{"formula": "Ba3MnTa2O9", "sg": "P-3m1", "case": "at 300 K", "xc": "r2SCAN+U", "cubic anharmonic force as a percentage of the harmonic force at classical thermal displacements": 15, "4ph percentage of the scattering rate of heat-carrying modes": 9, "tunnelling contribution as a percentage of thermal conductivity": 11}
{"formula": "triclinic SrCu(SO4)2", "sg": "No. 2", "case": "T = 300 K", "xc": "DFT-r2SCAN", "cubic anharmonic force as a percentage of the harmonic force at classical thermal displacements": 14, "4ph percentage of the scattering rate of heat-carrying modes": 17, "tunnelling contribution as a percentage of thermal conductivity": 19}
{"formula": "CuAl2-type iron digermanide", "case": "T = 300 K", "xc": "DFT-r2SCAN", "cubic anharmonic force as a percentage of the harmonic force at classical thermal displacements": 18, "4ph percentage of the scattering rate of heat-carrying modes": 8, "tunnelling contribution as a percentage of thermal conductivity": 2}
{"formula": "monoclinic Pb2Ge(SeO3)4", "sg": "No. 14", "case": "T = 600 K", "xc": "DFT-r2SCAN", "cubic anharmonic force as a percentage of the harmonic force at classical thermal displacements": 21, "4ph percentage of the scattering rate of heat-carrying modes": 18, "tunnelling contribution as a percentage of thermal conductivity": 45}
{"formula": "orthorhombic In2GeS4", "sg": "No. 62", "case": "T = 300 K", "xc": "DFT-r2SCAN", "cubic anharmonic force as a percentage of the harmonic force at classical thermal displacements": 18, "4ph percentage of the scattering rate of heat-carrying modes": 6, "tunnelling contribution as a percentage of thermal conductivity": 8}
{"formula": "tetragonal Ba2ZrSe2S2", "sg": "No. 139", "case": "T = 300 K", "xc": "r2SCAN+rVV10", "cubic anharmonic force as a percentage of the harmonic force at classical thermal displacements": 18, "4ph percentage of the scattering rate of heat-carrying modes": 18, "tunnelling contribution as a percentage of thermal conductivity": 11}
{"formula": "monoclinic SrSc2F8", "sg": "No. 12", "case": "T = 300 K", "xc": "DFT-r2SCAN", "cubic anharmonic force as a percentage of the harmonic force at classical thermal displacements": 16, "4ph percentage of the scattering rate of heat-carrying modes": 11, "tunnelling contribution as a percentage of thermal conductivity": 24}
{"formula": "trigonal AgWSbO6", "sg": "No. 163", "case": "T = 300 K", "xc": "DFT-r2SCAN", "cubic anharmonic force as a percentage of the harmonic force at classical thermal displacements": 15, "4ph percentage of the scattering rate of heat-carrying modes": 16, "tunnelling contribution as a percentage of thermal conductivity": 12}